DFT results

Task: estimate the PBEsol+DMFT result for Ga<sub>6</sub>Co<sub>3</sub>Ru<sub>2</sub>Fe in C2/m.
Answer: coefficient of the T-linear term in the electronic heat capacity 20.40 mJ/(mol K²)

Task: estimate the PBEsol+DMFT result for Mn2MoN in R3m (-1% biaxial strain in the (11-20) plane).
Answer: coefficient of the T-linear term in the electronic heat capacity 21.296 mJ/(mol K²)

Task: estimate the PBEsol+DMFT result for Hf<sub>2</sub>TiB<sub>6</sub> in P6/mmm.
Answer: coefficient of the T-linear term in the electronic heat capacity 2.268 mJ/(mol K²)

Q: What does PBEsol+DMFT give for SnPd<sub>5</sub> in C2/m (fixed Au<sub>5</sub>Sn cell)?
A: The coefficient of the T-linear term in the electronic heat capacity is 7.092 mJ/(mol K²).

Task: estimate the PBEsol+DMFT result for Pt<sub>3</sub>Ni<sub>3</sub>Mo<sub>2</sub> in R-3m ((2+2) SL).
Answer: coefficient of the T-linear term in the electronic heat capacity 39.096 mJ/(mol K²)

Q: What does PBEsol+DMFT give for GaCoMo in I4mm?
A: The coefficient of the T-linear term in the electronic heat capacity is 8.613 mJ/(mol K²).

Q: What does PBEsol+DMFT give for a (001)-oriented film of Co<sub>7</sub>Nb<sub>2</sub> (roughly 12 angstroms thick)?
A: The coefficient of the T-linear term in the electronic heat capacity is 86.130 mJ/(mol K²).

Task: estimate the PBEsol+DMFT result for a (010)-oriented film of FeMn<sub>5</sub> (about 11 Å thick, with vanadium in place of the outermost manganese).
Answer: coefficient of the T-linear term in the electronic heat capacity 36.966 mJ/(mol K²)

Task: estimate the PBEsol+DMFT result for AlCu<sub>2</sub>AgS<sub>4</sub> in I-42m.
Answer: coefficient of the T-linear term in the electronic heat capacity 16.480 mJ/(mol K²)

Q: What does PBEsol+DMFT give for Nb2PtAl3 in R-3m?
A: The coefficient of the T-linear term in the electronic heat capacity is 7.644 mJ/(mol K²).

Q: What does PBEsol+DMFT give for AlVTa<sub>2</sub>N<sub>2</sub> in P4/nmm?
A: The coefficient of the T-linear term in the electronic heat capacity is 7.212 mJ/(mol K²).

Task: estimate the PBEsol+DMFT result for an AlTiZrSc(100) slab in P4/nmm (4.2-Å-thick slab).
Answer: coefficient of the T-linear term in the electronic heat capacity 15.700 mJ/(mol K²)

Q: What does PBEsol+DMFT give for Cu<sub>3</sub>IrTi<sub>4</sub> in P4mm?
A: The coefficient of the T-linear term in the electronic heat capacity is 14.904 mJ/(mol K²).

Task: estimate the PBEsol+DMFT result for ZnRh<sub>2</sub>Ba in C2/m.
Answer: coefficient of the T-linear term in the electronic heat capacity 6.556 mJ/(mol K²)

Q: What does PBEsol+DMFT give for TiZn2Si in P4/mmm (-1% biaxial strain in the (001) plane)?
A: The coefficient of the T-linear term in the electronic heat capacity is 3.188 mJ/(mol K²).

Task: estimate the PBEsol+DMFT result for Au<sub>3</sub>Mo<sub>4</sub>O<sub>12</sub> in Im-3.
Answer: coefficient of the T-linear term in the electronic heat capacity 18.64 mJ/(mol K²)